Simulation summary

crystal, symmetry, theory, min. optical phonon freq. at Γ (imag. as negative) [1/cm], direction-averaged optical dielectric constant, mean long-wavelength refractive index
Na2Al2OSe3, C2, r²SCAN, 63.29, 4.059, 2.015